Simulation summary

Q: What does r2SCAN+rVV10 give for Cu3P2S8 [No. 164]?
A: The distance to the convex hull is 64 meV atom⁻¹, the E_coh is 3.62 eV/atom, the Fermi-level density of states is 0.04 per eV per atom, the unrenormalised electronic heat capacity coefficient is 1.2 mJ/(mol K²) and the mass density is 3.11 g cm⁻³.

Q: What does PBEsol+DMFT give for ordered RuAl0.75In2.25 [No. 1]?
A: The linear specific heat coefficient γ is 0.356 mJ/(mol K²).

Q: What does DFT (r2SCAN) give for HfTiAg2 [P4mm]?
A: The distance to the convex hull is 17 meV atom⁻¹, the E_coh is 4.26 eV/atom, the Fermi-level density of states is 0.59 per eV per atom, the unrenormalised electronic heat capacity coefficient is 5.56 mJ/(mol K²), the mass density is 10.11 g cm⁻³ and the formation energy with SOC is -0.069 eV/atom.

Q: What does PBEsol+DMFT give for the (100) surface of CoPtCu [I4mm] (10.6 Å film)?
A: The linear specific heat coefficient γ is 62.19 mJ/(mol K²).